Calculated properties

Calculations on Cd substituting for Ru in NbRu2Al in Fm-3m (1 in 16) with DFT-r2SCAN yield a length of lattice vector a of 6.185 angstrom, an average nearest-neighbor distance at the 8-coordinate dopant site of 2.735 angstrom and a relative change in volume per atom of 1.435 %.

Calculations on copper monoxide (CuO) in Cmce (+1% [100] uniaxial strain) with DFT-r2SCAN yield a length of lattice vector a of 3.931 angstrom, a lattice constant b of 5.361 angstrom, a cell parameter along the c axis of 7.794 angstrom, a volumetric mass density of 6.434 g/cm^3, a mean NN distance of 1.952 angstrom and a shortest O nearest-neighbour distance of 1.952 angstrom. Measurements on unstrained CuO (tenorite, C2/c) find a density of 6.508 g/cm³ (299 K).

Calculations on ZnB12O14(OH)10 in P21/c with optB86b-vdW yield a length of lattice vector a of 11.499 angstrom, a lattice constant b of 8.576 angstrom, a cell parameter along the c axis of 8.681 angstrom and a β of 102.61 °.

With DFT-r2SCAN, we obtain for a cadmium-on-gallium substitution (site 2 of 2) in Ga2AlB2P5 in Cm (substitution level 1/10) a length of lattice vector a of 12.06 angstrom, a lattice constant b of 3.537 angstrom, a cell parameter along the c axis of 8.870 angstrom, an average nearest-neighbor distance at the 4-coordinate dopant site of 2.465 angstrom and a relative change in volume per atom of 0.578 %.